Hf2Au/β-Ga2O3(100) interface by r²SCAN with HSE06 band edges (remark: this method failed its lab check) => Schottky barrier height for electrons -0.02 eV, Schottky barrier height for holes 4.21 eV
hexagonal carbon(0001) deposited on tetragonal tellurium dioxide (100) by r²SCAN+rVV10 with HSE06 band edges (remark: this method failed a lab check: a barrier's change between two metals on one substrate) => Schottky barrier height for electrons 1.96 eV, Schottky barrier height for holes 2.17 eV
Fm-3m TaN(100) on P-4m2 Ga2AsP(100) [zincblende (110)] by r²SCAN+rVV10 with HSE06 band edges (remark: this method failed a lab check: a barrier's change between two metals on one substrate) => Schottky barrier height for electrons 1.38 eV, Schottky barrier height for holes 0.38 eV
tetragonal CoGa3(001) deposited on B3 aluminum antimonide (100) by r²SCAN+rVV10 with HSE06 band edges (remark: this method failed a lab check: a barrier's change between two metals on one substrate) => Schottky barrier height for electrons 1.30 eV, Schottky barrier height for holes 0.254 eV
Cmcm BaPd(010) on F-43m SiC(110) by r²SCAN+rVV10 with HSE06 band edges (remark: this method failed a lab check: a barrier's change between two metals on one substrate) => Schottky barrier height for electrons 0.232 eV, Schottky barrier height for holes 1.99 eV
osmium/cadmium sulfide (10-10) interface by r²SCAN with HSE06 band edges (remark: this method failed a lab check: a barrier's change between two contacts on one III–V crystal; this method failed a lab check: a barrier's change between two nitrides or other such compounds on Si or Ge) => Schottky barrier height for electrons 0.00 eV, Schottky barrier height for holes 2.16 eV [expt.: Os on CdS: Schottky barrier for electrons = 0.53 eV (300 K, n-type; average where reported values spread)]
cubic YZn(100) deposited on chalcopyrite CaGeN2(001) by r²SCAN+rVV10 with HSE06 band edges (remark: this method failed a lab check: a barrier's change between two metals on one substrate) => Schottky barrier height for electrons 1.43 eV, Schottky barrier height for holes 2.58 eV
tetragonal tantalum arsenide (001) deposited on orthorhombic Si2CN4(100) by r²SCAN+rVV10 with HSE06 band edges (remark: this method failed a lab check: a barrier's change between two metals on one substrate) => Schottky barrier height for electrons 2.93 eV, Schottky barrier height for holes 2.84 eV